DFT results

According to r2SCAN+U, MgNiSiO4 olivine has a nearest neighbours (Si–O) of 1.61 Å, a nearest neighbours (Ni–O) of 2.04 Å and a nearest neighbours (Mg–O) of 2.07 Å.
According to r²SCAN, Pd2V3TeS6 in P-62m has a plasma frequency of 2.23 eV, a rms Fermi velocity of 2.52 ×10⁵ m/s, a resistivity times mean free path of 26.8 ×10⁻¹⁶ Ω m², a lowest plasma frequency of 1.34 eV, a highest plasma frequency of 2.56 eV and a resistivity times mean free path along best axis of 21.0 ×10⁻¹⁶ Ω m².
According to r2SCAN+rVV10, CaCo in R-3m has a unscreened plasma energy of free electrons of 2.85 eV, a least unscreened plasma energy over polarisations of 0.48 eV, a lowest plasmon of 10.31 eV, a sunlight absorbed by an opaque piece of 45 %, a daylight through a 10 nm film of 35 % and a width of hyperbolic range of 0.23 eV.
According to r²SCAN, Ag3IrO4 in P4_122 has an electron density of states mass of 4.7 m_e, an effective density of conduction states at 300 K of 2.6e+20 per cm³, a distance to the next conduction band of its spin of 0.02 eV, a hole mass of 6.7 m_e, a hole density of states mass of 12 m_e and an effective density of valence states at 300 K of 1e+21 per cm³.
According to r2SCAN+rVV10 with HSE06 band edges, Al_Si in SiSe2 (silicon(IV) selenide) in I-42d (growth conditions giving the lowest defect formation energy) (remark: further charges may be stable) has a formation energy with Fermi level at valence band top (charge 0) of 0.92 eV and a formation energy with Fermi level at valence band top (charge -1) of 1.49 eV.
According to rVV10, Lu2CCl2 in R-3m (at a pressure of 1.5 GPa) (remark: without LO-TO splitting) has a top optical phonon of 538 cm⁻¹.
According to r²SCAN, Ge(001) contacted by NbGa3 has an interface energy of 1.05 J/m².
According to r2SCAN+U shifted to the HSE06 gap, CuNi2AsO6 in R3 has a refractive index at 589 nm (across c) of 1.16 and a refractive index at 589 nm (along c) of 1.59.
According to r²SCAN, AgAl3 in Pmmn has an electrons per atom (filled shells, Ag 4d) of 9.7, a band centre from the Fermi level (filled shells, Ag 4d) of -5.81 eV, an electrons per atom (filled shells, Al 3p) of 2.2 and a band centre from the Fermi level (filled shells, Al 3p) of -4.42 eV.
At the r²SCAN level, Ca2NiRhGe4 in Amm2 shows an absorption of a small sphere in water (400 to 700 nm) of 18 μm²/μm³ and an absorption of a small sphere in water (700 to 1350 nm) of 8.1 μm²/μm³.
At the r2SCAN with HSE06 band edges level, Mg_Sc in Sm2CoScO6 in P2_1/c (growth conditions giving the lowest defect formation energy) (remark: further charges may be stable) shows a formation energy with Fermi level at valence band top (charge 0) of 0.97 eV and a formation energy with Fermi level at valence band top (charge -1) of 1.62 eV.
At the r²SCAN level, MgMnB4 in Cmmm shows an energy of formation of -0.29 eV per atom.
At the r²SCAN level, Ba4AgTi3O12 in Im-3m shows a wavelength (dip in reflectance) of 620 nm and a reflectance (dip in reflectance) of 8 %.
At the GGA-PBEsol level, Rb4RuO4 in C2/m (remark: doubtful: the gap is so narrow that the bands may be inverted) shows a mean electron mass of 3.68 electron masses.
At the r²SCAN level, Sc2TiNi3 in Immm shows a field gradient Vzz (Sc) of 1.33 ×10²¹ V/m², a field gradient's asymmetry (Sc) of 0.61, a quadrupole coupling size (Sc) of 7.06 MHz, a highest NQR line (Sc) of 1.45 MHz, a field gradient Vzz (Ti) of -2.35 ×10²¹ V/m² and a field gradient's asymmetry (Ti) of 0.52.
According to HSE06+BSE, Ba2CN2Cl2 in C2/m (cell parameters taken from Eu2CN2Cl2) has a binding energy of the lowest direct exciton of 1.081 eV and a refractive index at 589 nm with excitons of 2.018.
According to PET-OMat-S (machine-learned potential), Mn2Fe7 in P-31m (remark: not the ground state) has a bulk modulus of 15 GPa.
According to r²SCAN, Ba2AgIn in P4/mmm has a unscreened plasma energy of free electrons of 3.40 eV, a least unscreened plasma energy over polarisations of 3.30 eV, a lowest plasmon of 8.96 eV, a plasmonic quality −ε1/ε2 at 633 nm of 0.33, a sunlight absorbed by an opaque piece of 41 % and a daylight through a 10 nm film of 43 %.
At the r²SCAN level, ScHfTaO6 in P4_2nm (evaluated at temperature T = 300 K) shows a median free path (heat carriers) of 44 nm, a median speed (heat carriers) of 3.1 km/s and a median lifetime (heat carriers) of 12 ps.
At the r²SCAN level, Li2Sc2NiPdPb2 in P-4m2 shows a calculated least direct gap with spin-orbit coupling of 0.46 eV.
At the r²SCAN level, Y3P2Se in Immm shows an absorption of a small sphere in water (400 to 700 nm) of 7.9 μm²/μm³ and an absorption of a small sphere in water (700 to 1350 nm) of 20 μm²/μm³.
According to r²SCAN, SrPtIn3 in I4mm has a nearest neighbours (Pt–In) of 2.64 Å and a nearest neighbours (Sr–In) of 3.51 Å.
At the HISS level, the (110) surface plane of Mg4ZnSn3 in P4/mmm (9.1 Å thick film) (remark: doubtful) shows a density of states within about 0.2 eV of the Fermi level of 0.218 states/eV per atom.
According to r²SCAN, Cu2TlBSe4 in I-4 has a lattice constant a of 5.535 Å, a lattice constant c of 11.01 Å, a density of 6.481 g/cm³ and a mean distance to the nearest neighbour of 2.252 Å.